Calculated properties

r2SCAN gives Ir-193 Moessbauer spectrometry of Ir₂Ca₂GeSi [No. 99] a chemical isomer shift of Ir relative to iridium metal of -0.21 mm/s.

r2SCAN predicts that Ir-193 Moessbauer spectrometry of Ir₂B [No. 194] has a chemical isomer shift of Ir relative to iridium metal of -0.36 mm/s.

r2SCAN+rVV10 predicts that Ir-193 Moessbauer spectrometry of IrPd₂Se₆ [No. 12] has a chemical isomer shift of Ir relative to iridium metal of -0.51 mm/s.

r2SCAN predicts that the 193Ir Mössbauer spectrum of IrNb3S6 [P6322] has a chemical isomer shift of Ir relative to iridium metal of -1.49 mm/s.